DFT results

According to r2SCAN+rVV10, Ti₂C(110) (Fd-3m)/RbI(110) (Fm-3m) (remark: this method failed a lab check: work of separation) has a work of separation of 0.70 J/m².
According to r2SCAN+rVV10, Fe₃Si(100) (Fm-3m)/W₂B(001) (I4/mcm) has a work of separation of 5.79 J/m², a shortest distance across of 2.42 Å and a contact potential of -0.828 eV.
At the r2SCAN+rVV10 level, P63/mmc Sr(0001) on Fm-3m Rh(111) shows a work of separation of 2.91 J/m², a shortest distance across of 2.67 Å and a contact potential of -2.26 eV.
According to r2SCAN+rVV10, AlSb(111)A (F-43m)/BaAl₂O₄(0001) (P6₃22), fit 2 has a work of separation of 1.51 J/m², a shortest distance across of 1.80 Å and an interface dipole of 3.21 eV.
At the r2SCAN+rVV10 level, Ia-3 In2O3(110) on F-43m SiC(110) shows a work of separation of 3.07 J/m², a shortest distance across of 1.48 Å and an interface dipole of -1.37 eV.
At the r2SCAN+rVV10 level, fluorite-structured SrF₂(110) covered by RuAl(110) (remark: this method failed a lab check: a work of adhesion's change between two substrates) shows a work of separation of 0.540 J/m², a work of adhesion (at most twice the metal's surface energy) of 0.537 J/m² and a contact angle of 143 degrees.
At the r2SCAN+rVV10 level, TiPtSn(110) (F-43m)/BN(0001) (P6₃/mmc) shows a work of separation of 0.369 J/m², a shortest distance across of 3.33 Å and an interface dipole of 0.749 eV.
According to r2SCAN+rVV10, Sm₂O₂S(0001) (P-3m1)/SrZnO₂(001) (Pnma) has a work of separation of 1.47 J/m², a shortest distance across of 2.27 Å and an interface dipole of -0.06 eV.
According to r2SCAN+rVV10, TiSi(210) (Pnma)/Ta₂Se₃(10-1) (P2₁/m) has a work of separation of 0.79 J/m², a shortest distance across of 2.42 Å and a contact potential of -0.08 eV.
At the r2SCAN+rVV10 level, Sr₂Nb₂O₇(010) (Cmc2₁)/LaTaO₄(100) (P2₁/c) shows a work of separation of 1.53 J/m², a shortest distance across of 2.37 Å and an interface dipole of -1.14 eV.
According to r2SCAN+rVV10, Pnma SrH2(011) on P63/m Ba4Ta2O9(10-10) has a work of separation of 0.77 J/m², a shortest distance across of 2.52 Å and an interface dipole of 1.82 eV.
According to r2SCAN+rVV10, TaMoN(001) (P4/nmm)/Rh(100) (Fm-3m) has a work of separation of 2.91 J/m², a shortest distance across of 2.23 Å and a contact potential of -2.52 eV.